Computed values

[r²SCAN+rVV10] BaAg2SiSe3S (P1): m_h* at 15° from [101] = 0.32 m₀, m_h* at 21° from [011] = 0.37 m₀, m_h* at 15° from [110] = 0.61 m₀